Formula	Space group	Theory	Computed VBM–CBM gap [eV]
LiSc(CO₃)₂	R3̄	HSE06	6.0